| Crystal | Space group | System | Method | Result |
|---|---|---|---|---|
| Ag2InGaTe4 | I-4 | In on Ga's site, in the growth that favours it most | r2SCAN+rVV10 with HSE06 band edges | formation energy with the Fermi level at midgap 0.04 eV |
| Ta5HfC6 | C2/m | - | DFT-r2SCAN | Fermi-level DOS including spin-orbit effects 0.29 per eV per atom; cohesive energy with SOC 8.20 eV atom⁻¹ |
| MgRbP | P4/nmm | calculated at 600 K | r2SCAN+rVV10 | phonon thermal conductivity 1.9 W/m·K; isotopically pure κph 1.9 W/m·K; lattice contribution to the thermal conductivity with 100 nm grains 1.6 W/m·K; lattice contribution to the thermal diffusivity 1.2 mm²/s; heat capacity at constant volume (Cv) 1.55 MJ/(m³ K); heat-capacity-weighted relative anharmonic linewidth (% of phonon frequency) 3.8 |
| SnHgAg2Te3S | Cm | antimony on the tin site (SbSn) | r2SCAN+rVV10 with HSE06 band edges | unpaired electron count at charge +1 0.00; unpaired electron count at charge 0 1 |